First-principles data

(111)-oriented Pd$_{5}$InAl$_{2}$ surface [Cmmm]
functional: DFT-r2SCAN
remark: perhaps lowered by a distortion
surface energy γ: 1.4 J m⁻²

(111)-oriented Ca$_{3}$Au$_{2}$Bi$_{2}$ surface [Cmmm], outermost layer Au, subsurface Ca
functional: r2SCAN+rVV10
surface energy γ: 0.8 J m⁻²